DFT results

formula  symmetry  theory  volume [Å³/atom]
rhombohedral Cd2O6PaSc  R3  r2SCAN  14